Cu2HgSiTe3Se in Cm, point defect La_Hg, optimal growth conditions for forming the defect; r2SCAN+rVV10 with HSE06 band edges; ΔHf (EF = E_VBM + Eg/2): 2.03 eV
4H-SiC in P63mc, (V_C–N_C) defect complex; DFT (r2SCAN); (3+/2+) CTL above the VBM: 0.67 eV; (2+/1+) CTL above the VBM: 0.95 eV; (1+/0) CTL above the VBM: 1.26 eV; (0/1-) CTL above the VBM: 1.73 eV
Ca2Ti2O5 in Pmmm; MACE-MPA-0 (machine-learned potential); formation energy from the elements: -3.00 eV/atom
Hf2TiAlC4 in Pmmm; DFT-PBEsol; Debye temperature from elastic constants: 599.0 K
YSi3N5 in P212121; DFT (r2SCAN) (remark: signs depend on the cell's orientation); ionic contribution to the electro-optic coefficient r63: -0.51 pm/V; ionic contribution to the electro-optic coefficient r52: -0.05 pm/V; ionic contribution to the electro-optic coefficient r41: -0.12 pm/V
a-SiBC (atomic ratio Si:B:C = 62:30:8, 2.505 g/cm3); r2SCAN+rVV10 (remark: a learned potential made the glass); P: -0.9 GPa
MnAlGe in Pmmn, spins up-down-up-down; DFT (r2SCAN); magnetization M: 0.00 Bohr magnetons per atom; vs lab value: MnAlGe (Cu2Sb type, P4/nmm): saturation moment per atom 0.567 μB
Sr6S5 in C2/m; hybrid DFT (HSE06); computed lowest direct band-gap energy E_dir: 0.801 eV
Au2C3Se3 in P-1; PET-OMAD-S (machine-learned potential); compression modulus: 21 GPa
Mg3Lu4Al in P4/mmm, -1.2% biaxial strain in the (001) plane; DFT (r2SCAN); computed energy band gap: 0.00 eV
Y2Te3 in Immm, start: r²SCAN; G₀W₀@r2SCAN; smallest direct quasiparticle gap from G0W0 on top of r2SCAN: 2.10 eV; direct QP gap minus fundamental QP gap (G_0W_0 from r2SCAN): 0.77 eV
(101) Nb2Ir2In surface in P4/mbm, 9.6-Å-thick slab; hybrid DFT (HSE06); electron work function: 3.97 eV
MnPd3Al4 in P4/mmm; DFT (r2SCAN); average Bader charge of Mn: -0.50 e; average Bader charge of Pd: -1.82 e; average Bader charge of Al: 1.49 e
cubic ZnS(110) with an InGaN2(100) [wurtzite (11-20)] overlayer; r2SCAN+rVV10; work per unit area to separate the interface into two free surfaces: 0.828 J/m2; minimum atom–atom distance between film and substrate: 1.93 Å; interface dipole Δ: -1.30 eV
ordered FeGa0.5Al0.5 in Pmmm; DFT (r2SCAN); elastic shear modulus: 70 GPa
Na2FeCl4 in Pbam; r2SCAN+U shifted to the HSE06 gap; long-wavelength refractive index: 1.71; high-frequency dielectric constant ε∞: 2.94; n at 589 nm: 1.74; birefringence Δn at long wavelengths: 0.017; double refraction for 589 nm light: 0.020; Abbe no.: 37